Sn₂PbSiO₈ [C2]
functional: DFT (PBE)
unit cell volume: 339.5 Å³
number of formula units Z: 2